DFT results

DFT-r2SCAN predicts that neutral V_{Zn} in ZnK2O2 (space group Ibam, orthorhombic) (Zn-rich) has an E_f of 4.33 eV.
DFT-PBE predicts that neutral V_{Se} in Cd3S2Se (space group P3m1, trigonal) (24-atom cell, from the pure elements) has an E_f of 2.62 eV.
DFT-r2SCAN predicts that a neutral H interstitial in Ge7Si5 (space group P1) (24-atom cell, Si-rich) (remark: doubtful: it includes the strain energy of another functional's geometry) has an E_f of 1.48 eV.
DFT-PBE gives neutral V_{I} in ScBaO2I (space group Cmcm, orthorhombic) (30-atom cell, from the pure elements) (remark: doubtful: it includes the strain energy of another functional's geometry) an E_f of 3.23 eV.
MACE-MPA-0 (machine-learned potential) gives neutral V_{Si} (site 1 of 2) in YSi2TaO8 (space group I-4m2, tetragonal) (36-atom cell, from the pure elements) an E_f of 11.31 eV.
DFT-PBEsol gives neutral Se_{Sn} in SnGeSSe (space group R3m, rhombohedral) (28-atom cell, from the pure elements) an E_f of 1.63 eV.
AM05 predicts that neutral Ta_{Nb} in VNb2TaO10 (space group P-4, tetragonal) (28-atom cell, from the pure elements) (remark: doubtful: it includes the strain energy of another functional's geometry) has an E_f of -0.47 eV.
DFT-PBEsol gives neutral V_{O} (site 6 of 6) in Ti3NbO8 (space group Pmm2, orthorhombic) (24-atom cell, from the pure elements) an E_f of 5.41 eV.